HISS run on BaCaBeSb2 (space group Cmc21), -0.8% biaxial strain in the (100) plane finished: calculated Eg = 0.77 eV
DFT-r2SCAN run on Mg6InSn (space group P-6m2) finished: volume per atom = 22.2 Å³ per atom